Simulation summary

crystal; symmetry; functional; remark; result
CaRu2As2; I4/mmm, tetragonal; r2SCAN + spin-orbit coupling; The undoped crystal's own electrons and holes change the coefficient by 10 μV/K or more up to 10²¹ per cm³ at 300 K, up to 10²¹ at 600 K and up to 10²¹ at 900 K, and the second set's often at heavier doping and lower temperature too. Those values, of which some even have their sign reversed, hang on the overlap, and on giving electrons and holes the same relaxation time. r2SCAN can close a real gap. HSE06 gives these bands no gap; "undoped Seebeck coefficient at 300 K -2 uV/K; undoped Seebeck coefficient at 600 K -3 uV/K; undoped Seebeck coefficient at 900 K -4 uV/K"
GaGeAsSe; P3m1, trigonal; r2SCAN + spin-orbit coupling; The undoped crystal's own electrons and holes change the coefficient by 10 μV/K or more up to 10¹⁸ per cm³ at 900 K, and the second set's often at heavier doping and lower temperature too. Those values hang on the gap, and on giving electrons and holes the same relaxation time. r2SCAN usually makes a gap too narrow. HSE06 gives these bands a gap of 1.10 eV; "undoped Seebeck coefficient at 600 K -85 uV/K; undoped Seebeck coefficient at 900 K -72 uV/K"
CdSiAsP; Cc, monoclinic; r2SCAN + spin-orbit coupling; -; "intrinsic thermopower along the most conductive direction at 900 K -180 uV/K; zero-doping Seebeck coefficient at 900 K in the second most conductive principal direction -322 uV/K; intrinsic Seebeck coefficient along the least conductive principal axis at 900 K -151 uV/K"
SrYCuSe3; Cmcm; r2SCAN + spin-orbit coupling; -; "undoped Seebeck coefficient at 600 K -304 uV/K; undoped Seebeck coefficient at 900 K -267 uV/K"
diarsenic trisulfide (As2S3); C2/m, monoclinic; r2SCAN + spin-orbit coupling; The undoped crystal's own electrons and holes change the coefficient by 10 μV/K or more up to 10¹⁹ per cm³ at 900 K, and the second set's often at heavier doping and lower temperature too. Those values hang on the gap, and on giving electrons and holes the same relaxation time. r2SCAN usually makes a gap too narrow; "undoped Seebeck coefficient at 600 K -328 uV/K; undoped Seebeck coefficient at 900 K -289 uV/K"
CuScTiS4; Imma, orthorhombic; r2SCAN + spin-orbit coupling; The undoped crystal's own electrons and holes change the coefficient by 10 μV/K or more up to 10²⁰ per cm³ at 300 K, up to 10²⁰ at 600 K and up to 10²⁰ at 900 K, and the second set's often at heavier doping and lower temperature too. Those values hang on the overlap, and on giving electrons and holes the same relaxation time. r2SCAN can close a real gap. HSE06 gives these bands a gap of 0.34 eV; "undoped Seebeck coefficient at 300 K 21 uV/K; undoped Seebeck coefficient at 600 K 33 uV/K; undoped Seebeck coefficient at 900 K 38 uV/K"
barium ditelluride (BaTe2); I4/mcm, tetragonal; HSE06 + spin-orbit coupling; -; "undoped thermopower at 600 K with ∇T along a 22 uV/K; undoped thermopower at 900 K with ∇T along a 15 uV/K; undoped c-axis Seebeck coefficient at 600 K -83 uV/K; undoped c-axis Seebeck coefficient at 900 K -65 uV/K"
C7H9N2NaO6; P-1, triclinic; r2SCAN + spin-orbit coupling; "The undoped crystal's own electrons and holes change the coefficient by 10 μV/K or more up to 10¹⁸ per cm³ at 900 K, and the second set's often at heavier doping and lower temperature too. Those values hang on the gap, and on giving electrons and holes the same relaxation time. r2SCAN usually makes a gap too narrow. HSE06 gives these bands a gap of 2.17 eV; The holes are so heavy that they may hop rather than move in bands, which the calculation assumes"; undoped Seebeck coefficient at 900 K 733 uV/K
BiInS2; C2/m, monoclinic; r2SCAN + spin-orbit coupling; The undoped crystal's own electrons and holes change the coefficient by 10 μV/K or more up to 10²⁰ per cm³ at 300 K, up to 10²⁰ at 600 K and up to 10²⁰ at 900 K, and the second set's often at heavier doping and lower temperature too. Those values hang on the overlap, and on giving electrons and holes the same relaxation time. r2SCAN can close a real gap. HSE06 gives these bands no gap; "intrinsic thermopower along the most conductive direction at 300 K 38 uV/K; intrinsic thermopower along the most conductive direction at 600 K 63 uV/K; intrinsic thermopower along the most conductive direction at 900 K 69 uV/K; zero-doping Seebeck coefficient at 300 K in the second most conductive principal direction -29 uV/K; zero-doping Seebeck coefficient at 600 K in the second most conductive principal direction -57 uV/K; zero-doping Seebeck coefficient at 900 K in the second most conductive principal direction -82 uV/K"
Ca6GaN5; P6_3/mcm, hexagonal; r2SCAN + spin-orbit coupling; The undoped crystal's own electrons and holes change the coefficient by 10 μV/K or more up to 10¹⁹ per cm³ at 900 K, and the second set's often at heavier doping and lower temperature too. Those values, of which some even have their sign reversed, hang on the gap, and on giving electrons and holes the same relaxation time. r2SCAN usually makes a gap too narrow; "undoped Seebeck coefficient at 600 K -833 uV/K; undoped Seebeck coefficient at 900 K -572 uV/K"
ZnGa2Te3Se; P1, triclinic; r2SCAN + spin-orbit coupling; -; "undoped Seebeck coefficient at 600 K -411 uV/K; undoped Seebeck coefficient at 900 K -289 uV/K"
GeNb3S6; P6_3/mcm, hexagonal; r2SCAN + spin-orbit coupling; The undoped crystal's own electrons and holes change the coefficient by 10 μV/K or more up to 10²¹ per cm³ at 300 K, up to 10²¹ at 600 K and up to 10²¹ at 900 K, and the second set's often at heavier doping and lower temperature too. Those values hang on the overlap, and on giving electrons and holes the same relaxation time. r2SCAN can close a real gap. HSE06 gives these bands no gap; "undoped thermopower at 300 K with ∇T along a 13 uV/K; undoped thermopower at 600 K with ∇T along a 25 uV/K; undoped thermopower at 900 K with ∇T along a 35 uV/K; undoped c-axis Seebeck coefficient at 300 K 29 uV/K; undoped c-axis Seebeck coefficient at 600 K 69 uV/K; undoped c-axis Seebeck coefficient at 900 K 109 uV/K"
Zr2TiPd4As4; Pm; r2SCAN + spin-orbit coupling; The undoped crystal's own electrons and holes change the coefficient by 10 μV/K or more up to 10²⁰ per cm³ at 300 K, up to 10²¹ at 600 K and up to 10²¹ at 900 K, and the second set's often at heavier doping and lower temperature too. Those values, of which some even have their sign reversed, hang on the overlap, and on giving electrons and holes the same relaxation time. r2SCAN can close a real gap. HSE06 gives these bands no gap; "intrinsic Seebeck coefficient along the least conductive principal axis at 300 K -12 uV/K; intrinsic Seebeck coefficient along the least conductive principal axis at 600 K -23 uV/K; intrinsic Seebeck coefficient along the least conductive principal axis at 900 K -36 uV/K"
Cu2SnSeS2; Cmc2_1, orthorhombic; r2SCAN + spin-orbit coupling; The undoped crystal's own electrons and holes change the coefficient by 10 μV/K or more up to 10¹⁹ per cm³ at 300 K, up to 10²⁰ at 600 K and up to 10²⁰ at 900 K, and the second set's often at heavier doping and lower temperature too. Those values, of which some even have their sign reversed, hang on the gap, and on giving electrons and holes the same relaxation time. r2SCAN usually makes a gap too narrow. HSE06 gives these bands a gap of 0.60 eV; "undoped Seebeck coefficient at 300 K -61 uV/K; undoped Seebeck coefficient at 600 K -57 uV/K; undoped Seebeck coefficient at 900 K -63 uV/K"
Sn2Sb2Te5; P-3m1, trigonal; r2SCAN + spin-orbit coupling; The undoped crystal's own electrons and holes change the coefficient by 10 μV/K or more up to 10¹⁸ per cm³ at 300 K, up to 10¹⁹ at 600 K and up to 10²⁰ at 900 K, and the second set's often at heavier doping and lower temperature too. Those values hang on the gap, and on giving electrons and holes the same relaxation time. r2SCAN usually makes a gap too narrow. HSE06 gives these bands a gap of 0.15 eV; "undoped Seebeck coefficient at 300 K 104 uV/K; undoped Seebeck coefficient at 600 K 161 uV/K; undoped Seebeck coefficient at 900 K 129 uV/K"
Ba3SiO; Pnma; r2SCAN + spin-orbit coupling; The undoped crystal's own electrons and holes change the coefficient by 10 μV/K or more up to 10¹⁹ per cm³ at 600 K and up to 10²⁰ at 900 K, and the second set's often at heavier doping and lower temperature too. Those values, of which some even have their sign reversed, hang on the gap, and on giving electrons and holes the same relaxation time. r2SCAN usually makes a gap too narrow. HSE06 gives these bands a gap of 0.60 eV; "undoped Seebeck coefficient at 300 K -163 uV/K; undoped Seebeck coefficient at 600 K -37 uV/K; undoped Seebeck coefficient at 900 K -18 uV/K"
ordered W0.5Mo0.5Se2; P-3m1, trigonal; HSE06 + spin-orbit coupling; -; undoped thermopower at 900 K with ∇T along a 65 uV/K
BeCdGe2P4; I-4, tetragonal; HSE06 + spin-orbit coupling; -; "undoped thermopower at 900 K with ∇T along a -92 uV/K; undoped c-axis Seebeck coefficient at 900 K 64 uV/K"
SrCaZnBi2; Cmc2_1, orthorhombic; HSE06 + spin-orbit coupling; -; "undoped thermopower at 300 K with ∇T along a -55 uV/K; undoped thermopower at 600 K with ∇T along a -77 uV/K; undoped thermopower at 900 K with ∇T along a -87 uV/K; Sb (undoped, 300 K) 27 uV/K; Sb (undoped, 600 K) 52 uV/K; Sb (undoped, 900 K) 70 uV/K"
Ba2Cu2S3; C2/m, monoclinic; r2SCAN + spin-orbit coupling; The undoped crystal's own electrons and holes change the coefficient by 10 μV/K or more up to 10¹⁸ per cm³ at 600 K and up to 10¹⁹ at 900 K, and the second set's often at heavier doping and lower temperature too. Those values, of which some even have their sign reversed, hang on the gap, and on giving electrons and holes the same relaxation time. r2SCAN usually makes a gap too narrow. HSE06 gives these bands a gap of 1.49 eV; "undoped Seebeck coefficient at 600 K -348 uV/K; undoped Seebeck coefficient at 900 K -251 uV/K"
NaNbSe2; P6_3/mmc, hexagonal; HSE06 + spin-orbit coupling; -; "undoped thermopower at 600 K with ∇T along a 112 uV/K; undoped thermopower at 900 K with ∇T along a 110 uV/K"
ScNbPt2Sn2; Pmn2_1, orthorhombic; HSE06 + spin-orbit coupling; -; "undoped thermopower at 600 K with ∇T along a 272 uV/K; undoped thermopower at 900 K with ∇T along a 174 uV/K; Sb (undoped, 600 K) -606 uV/K; Sb (undoped, 900 K) -361 uV/K; undoped c-axis Seebeck coefficient at 600 K -270 uV/K; undoped c-axis Seebeck coefficient at 900 K -210 uV/K"
Sr3BiAs; Pmmn, orthorhombic; r2SCAN + spin-orbit coupling; The undoped crystal's own electrons and holes change the coefficient by 10 μV/K or more up to 10¹⁹ per cm³ at 900 K, and the second set's often at heavier doping and lower temperature too. Those values hang on the gap, and on giving electrons and holes the same relaxation time. r2SCAN usually makes a gap too narrow. HSE06 gives these bands a gap of 0.89 eV; "undoped thermopower at 600 K with ∇T along a -109 uV/K; undoped thermopower at 900 K with ∇T along a -40 uV/K; Sb (undoped, 600 K) 248 uV/K; Sb (undoped, 900 K) 152 uV/K; undoped c-axis Seebeck coefficient at 600 K -753 uV/K; undoped c-axis Seebeck coefficient at 900 K -634 uV/K"
CuInZrSeS2; Cmcm, orthorhombic; r2SCAN + spin-orbit coupling; The undoped crystal's own electrons and holes change the coefficient by 10 μV/K or more up to 10¹⁸ per cm³ at 600 K and up to 10¹⁹ at 900 K, and the second set's often at heavier doping and lower temperature too. Those values hang on the gap, and on giving electrons and holes the same relaxation time. r2SCAN usually makes a gap too narrow; "undoped thermopower at 300 K with ∇T along a -439 uV/K; undoped thermopower at 600 K with ∇T along a -288 uV/K; undoped thermopower at 900 K with ∇T along a -212 uV/K; Sb (undoped, 300 K) 396 uV/K; Sb (undoped, 600 K) 303 uV/K; Sb (undoped, 900 K) 248 uV/K"
SbAs3Se6; P21/m; HSE06 + spin-orbit coupling; -; "intrinsic thermopower along the most conductive direction at 600 K -433 uV/K; intrinsic thermopower along the most conductive direction at 900 K -322 uV/K; zero-doping Seebeck coefficient at 600 K in the second most conductive principal direction -293 uV/K; zero-doping Seebeck coefficient at 900 K in the second most conductive principal direction -192 uV/K; intrinsic Seebeck coefficient along the least conductive principal axis at 600 K -346 uV/K; intrinsic Seebeck coefficient along the least conductive principal axis at 900 K -238 uV/K"
CdSbP; C2, monoclinic; r2SCAN + spin-orbit coupling; The undoped crystal's own electrons and holes change the coefficient by 10 μV/K or more up to 10¹⁸ per cm³ at 600 K and up to 10¹⁹ at 900 K, and the second set's often at heavier doping and lower temperature too. Those values hang on the gap, and on giving electrons and holes the same relaxation time. r2SCAN usually makes a gap too narrow. HSE06 gives these bands a gap of 0.69 eV; "undoped Seebeck coefficient at 300 K 173 uV/K; undoped Seebeck coefficient at 600 K 59 uV/K; undoped Seebeck coefficient at 900 K 0 uV/K"
AgHg2InSe4; Cm, monoclinic; r2SCAN + spin-orbit coupling; The undoped crystal's own electrons and holes change the coefficient by 10 μV/K or more up to 10¹⁹ per cm³ at 300 K, up to 10²⁰ at 600 K and up to 10²⁰ at 900 K, and the second set's often at heavier doping and lower temperature too. Those values, of which some even have their sign reversed, hang on the gap, and on giving electrons and holes the same relaxation time. r2SCAN usually makes a gap too narrow. HSE06 gives these bands a gap of 0.23 eV; "undoped Seebeck coefficient at 300 K -31 uV/K; undoped Seebeck coefficient at 600 K -36 uV/K; undoped Seebeck coefficient at 900 K -42 uV/K"
YAlSi; Cmcm, orthorhombic; r2SCAN + spin-orbit coupling; The undoped crystal's own electrons and holes change the coefficient by 10 μV/K or more up to 10²¹ per cm³ at 300 K, up to 10²¹ at 600 K and up to 10²¹ at 900 K, and the second set's often at heavier doping and lower temperature too. Those values hang on the overlap, and on giving electrons and holes the same relaxation time. r2SCAN can close a real gap; "undoped thermopower at 300 K with ∇T along a 8 uV/K; undoped thermopower at 600 K with ∇T along a 14 uV/K; undoped thermopower at 900 K with ∇T along a 18 uV/K; Sb (undoped, 300 K) 3 uV/K; Sb (undoped, 600 K) 5 uV/K; Sb (undoped, 900 K) 7 uV/K"
RhSnTe; P2_1/c, monoclinic; HSE06 + spin-orbit coupling; -; "intrinsic Seebeck coefficient along the least conductive principal axis at 300 K -386 uV/K; intrinsic Seebeck coefficient along the least conductive principal axis at 600 K -8 uV/K; intrinsic Seebeck coefficient along the least conductive principal axis at 900 K 8 uV/K"
CdSnAsP; Cc, monoclinic; r2SCAN + spin-orbit coupling; The undoped crystal's own electrons and holes change the coefficient by 10 μV/K or more up to 10¹⁸ per cm³ at 600 K and up to 10¹⁹ at 900 K, and the second set's often at heavier doping and lower temperature too. Those values, of which some even have their sign reversed, hang on the gap, and on giving electrons and holes the same relaxation time. r2SCAN usually makes a gap too narrow. HSE06 gives these bands a gap of 0.74 eV; "intrinsic Seebeck coefficient along the least conductive principal axis at 300 K -517 uV/K; intrinsic Seebeck coefficient along the least conductive principal axis at 600 K -248 uV/K; intrinsic Seebeck coefficient along the least conductive principal axis at 900 K -156 uV/K"
NaBeSb; P6_3/mmc, hexagonal; HSE06 + spin-orbit coupling; -; "undoped thermopower at 900 K with ∇T along a 255 uV/K; undoped c-axis Seebeck coefficient at 900 K -849 uV/K"
Nb2Se9; P-1, triclinic; HSE06 + spin-orbit coupling; -; undoped Seebeck coefficient at 900 K -550 uV/K